Computed values

compound  space group  theory  result
LaSn2  Cmmm  r²SCAN  volume of the unit cell 356.5 Å³; number of atoms in the cell 12; volume per atom 29.71 Å³
Zr12PdC8Sb8  R-3m  r²SCAN  volume of the unit cell (hexagonal axes, 87 atoms) 1649 Å³
YMn2Pd8  C2/m  r²SCAN  volume of the unit cell (Z = 2) 347.6 Å³; volume per atom 15.80 Å³
NdZn  Cmcm  r²SCAN  volume of the unit cell 200.6 Å³; number of atoms in the cell 8
PbCdZn4BeIn8Se20  P1  r2SCAN+rVV10  volume of the unit cell 927.9 Å³; number of formula units Z 1
SiGe  P-6m2  GGA-PBEsol  volume of the unit cell 84.86 Å³; number of atoms in the cell 4; volume per atom 21.21 Å³
Ag2GaBSSe3  P1  PBEsol+D3(BJ)  volume of the unit cell (8 atoms) 158.1 Å³; volume per atom 19.77 Å³
Na6ZnZr3Si2O8(PO4)4  P1  r2SCAN+rVV10  volume of the unit cell (Z = 1) 514.8 Å³
InSb3STe5  Cm  BEEF-vdW  volume of the unit cell 669.8 Å³; number of formula units Z 2
Cu2ZnGeTeSe3  Cm  GGA-PBEsol  volume of the unit cell 363.2 Å³; number of formula units Z 2; volume per atom 22.70 Å³
Rb3La2HoTe6  C2/m  r2SCAN+rVV10  volume of the unit cell 937.7 Å³; number of formula units Z 2; volume per atom 39.07 Å³
Er2Rh3Ge  R-3m  r²SCAN  volume of the unit cell (hexagonal axes) 310.9 Å³; number of atoms in the cell 18
Nb6PtAl  Pm-3  optPBE-vdW  volume of the unit cell (8 atoms) 140.6 Å³
CuCr2O4 (copper chromite)  I4_1/amd  r²SCAN  volume of the unit cell 281.1 Å³; number of formula units Z 4; volume per atom 10.04 Å³
CsFeI2Br  C2/m  GGA-PBEsol  volume of the unit cell 794.0 Å³; number of atoms in the cell 20; volume per atom 39.70 Å³
HgMg2S2Se  R3m  r²SCAN  volume of the unit cell (hexagonal axes, Z = 3) 447.9 Å³; volume per atom 24.88 Å³
Cd3Zn4Se7  R3m  LDA  volume of the unit cell (hexagonal axes) 1015 Å³; number of atoms in the cell 42
Mn2CuPb  F-43m  r²SCAN  volume of the unit cell (Z = 4) 266.9 Å³
TiW2NbC2  Pm  MACE-MPA-0 (machine-learned potential)  volume of the unit cell (Z = 1) 77.14 Å³; volume per atom 12.86 Å³
VPt4S3Se7  Cm  rVV10  volume of the unit cell 631.5 Å³; number of atoms in the cell 30
BaAl2TiO6  R32  MACE-MPA-0 (machine-learned potential)  volume of the unit cell (hexagonal axes, Z = 3) 337.4 Å³
NbTaAl  P63/mmc  SevenNet-0 (machine-learned potential)  volume of the unit cell 104.0 Å³; number of formula units Z 2
Ca2Pd3Sb4  I4/mmm  r²SCAN  volume of the unit cell 846.0 Å³; number of atoms in the cell 36
ordered TiIn0.5Ga0.5  P4/mmm  GGA-PBEsol  volume of the unit cell 67.09 Å³; number of atoms in the cell 4